Calculated properties

Within HSE06, the delafossite silver ferrite (01-12) surface (space group R-3m, No. 166) (O termination above AgFe, from the bulk band edges) is found to have a surface electron affinity of 3.7 eV. Within r2SCAN+U, the RuFeSr2O6 (20-1) surface (space group C2/m, No. 12) (half a layer of Fe termination above O, from the bulk band edges) is found to have a surface electron affinity of 3.0 eV. the Mn2SrAs2 (001) surface (space group I4/mmm, No. 139) (half a layer of Sr termination above As, from the bulk band edges) was studied in r2SCAN (remark: The ionisation energy lies outside the usual range, so it may be wrong), where its surface electron affinity equals 1.2 eV. Within HSE06, the quadruple perovskite Mn4Cu3CaO12 (100) surface (CaCu3O4 termination above 2 O, from the bulk band edges) is found to have a surface electron affinity of 3.9 eV.